* Ni14IrCu (Amm2): r2SCAN Ni–Ni nearest-neighbor distance 2.46 angstrom, minimum nickel–copper bond distance d_min 2.48 angstrom, minimum nickel–iridium bond distance d_min 2.49 angstrom
* BaSrCuO2Se (I4/mmm), biaxially strained by +0.5% in the (001) plane: PBEsol+DMFT highest long-lived on-site d-electron moment in the paramagnetic (PM) phase 0.015 μ_B, largest unscreened (instantaneous) d-shell local moment 0.325 μ_B, quasiparticle mass enhancement factor m*/m_b 1.001
* ZrAgAuIn (F-43m): r2SCAN real part of the dielectric constant at a wavelength of 633 nm 8.6, imaginary permittivity ε″ at 633 nm 17
* MgPt6Ge (P4/mmm): r2SCAN absorptive part of the interband relative permittivity at 3 eV 18, absorptive part of the interband relative permittivity at 5 eV 7.5
* KFe(SO4)2·H2O (P21/m): r²SCAN+U potassium phonon band centre 114 cm⁻¹, iron phonon band centre 246 cm⁻¹, hydrogen phonon band centre 1669 cm⁻¹, sulfur phonon band centre 678 cm⁻¹, oxygen phonon band centre 496 cm⁻¹
* Zn2SiGeSe6 (R3), -0.75% uniaxial strain along [0001]: HSE06+D3(BJ) calculated band-gap energy 1.0 eV
* Y4AuSeS2 (P2/m): r2SCAN G 39.9 GPa, Young modulus 103 GPa, Poisson's ratio 0.29, D_calc 6.26 g/cm³, incompressibility K 81.7 GPa, universal elastic anisotropy index 1.4
* AgCd2GaSe4 (Cm), biaxially strained by +1% in the (010) plane: r2SCAN mean atomic volume 27 A^3/atom
* Ba2Bi2CuMgF14 (C2/c): r²SCAN+U number of electrons in occupied 5p states per Ba atom 6.0, occupied Ba 5p band center relative to the valence band maximum -9.67 eV, number of electrons in occupied 6s states per Bi atom 1.9, occupied Bi 6s band center relative to the valence band maximum -6.91 eV, number of electrons in occupied 6p states per Bi atom 1.0, occupied Bi 6p band center relative to the valence band maximum -3.86 eV
* Zr2NbCo2 (Immm), +3.6% biaxial strain in the (001) plane: PBEsol lowest zone-center optical phonon frequency (negative if imaginary) 126.5 cm⁻¹
* C (Fd-3m), Se on C's site: r²SCAN with HSE06 band edges no. of unpaired electrons for defect charge +2 0.00, no. of unpaired electrons for defect charge +1 1, no. of unpaired electrons for defect charge 0 0.00, no. of unpaired electrons for defect charge -1 1
* Sc6InAl5 (Immm): r2SCAN C11 176 GPa, C12 73.0 GPa, C13 -7.9 GPa, C22 94.3 GPa, C23 72.5 GPa, C33 175 GPa
* K3AuI2 (I4/mmm): LDA (remark: without LO-TO splitting) highest optical phonon frequency at Γ 135 cm⁻¹
* Sr2NpTiO6 (C2/m): r²SCAN+U energy above the hull (EAH) 54 meV/atom, D_calc 6.62 g/cm³
* NaLa2RuO6 (P21/c): r2SCAN K/G 2.09, longitudinal elastic wave velocity (v_l) 5.52 km/s, transverse acoustic velocity 2.99 km/s, average sound velocity 3.33 km/s, Debye temperature θ_D 419 K, minimal lattice thermal conductivity (k_min) 1.1 W/mK
* AZTS (I-4): r2SCAN r2SCAN band gap without spin-orbit coupling 0.96 eV
* In3AuO6 (P-1): r²SCAN+D3(BJ) (remark: doubtful: it includes the strain energy of another functional's geometry) formation energy -1.4 eV per atom
* As2Te2Se(0001) (R-3m), top layer Te, then As, from the bulk band edges: r²SCAN+rVV10 surface ionization potential 4.8 eV
* HfOS (P213): r2SCAN maximum phonon frequency 633 cm⁻¹, highest zone-center longitudinal optical phonon frequency 633 cm⁻¹, first moment of the normalized phonon density of states 294 cm⁻¹, θ_D (from mean phonon frequency) 565 K, largest gap in the phonon spectrum 146 cm⁻¹, E_ZPE 54.8 meV/atom
* Ca2PdSi3 (Fmmm): r2SCAN absorptive part of the interband relative permittivity at 0.5 eV 47, absorptive part of the interband relative permittivity at 0.75 eV 23, absorptive part of the interband relative permittivity at 1 eV 11, absorptive part of the interband relative permittivity at 1.25 eV 8.8, absorptive part of the interband relative permittivity at 1.5 eV 9.1, absorptive part of the interband relative permittivity at 2 eV 13
* Ag0.733Cu0.267AlO2 (R-3m), random alloy: r2SCAN mean atomic volume 11 A^3/atom
* LaPd9Sn2 (P4/mmm): r2SCAN unscreened Drude plasma energy 2.83 eV, smallest eigenvalue of the unscreened plasma frequency tensor 2.38 eV, first (lowest) plasmon energy 20.92 eV, localized surface plasmon resonance quality factor −ε_1/ε_2 at 633 nm 0.06, solar absorptivity of the opaque material 41 %, T_vis of a 10 nm film 18 %
* La2RhPtGe4 (Amm2): r2SCAN C44 53.3 GPa, C55 50.2 GPa, C66 35.3 GPa
* Ir4ZnAl3 (R-3m): r2SCAN mean atomic volume 13 A^3/atom
* Mo6MgCd (Pm-3), 1 + 1 superlattice: r2SCAN (remark: doubtful: the average over energy may be far from the value at the Fermi level itself, and can even change the other way) near-Fermi-level density of states (DOS, window half-width ≈ 0.4 eV) 0.528 states/eV per atom
* Hf2Mo3Al4 (Fmmm): r2SCAN real part of the dielectric constant at a wavelength of 633 nm 3.5, imaginary permittivity ε″ at 633 nm 27
* YAl7N8 (Cm), C on N's site, site 2a at 0.7 0 0.01, in the growth that favours it most: r²SCAN with HSE06 band edges (remark: further charges may be stable) defect formation energy at the valence band maximum (q = +3) 0.13 eV, defect formation energy at the valence band maximum (q = +2) 0.51 eV, defect formation energy at the valence band maximum (q = +1) 0.72 eV, defect formation energy at the valence band maximum (q = 0) 1.65 eV, defect formation energy at the valence band maximum (q = -1) 3.02 eV
* Sr3BN3 (P4/mmm), O at the N position (O_N), 1c position, (x, y, z) = (0.5, 0.5, 0): r²SCAN with HSE06 band edges (remark: further charges may be stable) (+/0) level's depth below the conduction band minimum 0.01 eV
* LiCaBi (P-62m): r²SCAN+rVV10 density-of-states mass of conduction electrons 0.32 m_e, conduction-band effective DOS at 300 K 4.6e+18 cm^-3, splitting between the lowest and second-lowest conduction bands 0.54 eV, effective mass of holes 0.36 m_e, density of states effective mass of holes 0.45 m_e, effective density of states for holes at T = 300 K 7.5e+18 cm^-3
* CsNa2Pb2Br7 (I4/mmm): HSE06 calculated direct gap E_g^dir 2.60 eV, calculated band-gap energy (incl. SOC) 1.60 eV, calculated minimum direct band gap with spin-orbit coupling 1.60 eV
* FeIrAl2 (P4/mmm): r2SCAN minimum iron–aluminum bond distance d_min 2.57 angstrom, minimum iridium–aluminum bond distance d_min 2.58 angstrom
* ZrZn2Ga (P63/mmc): r²SCAN-L near-Fermi-level density of states (DOS, window half-width ≈ 0.2 eV) 0.657 states/eV per atom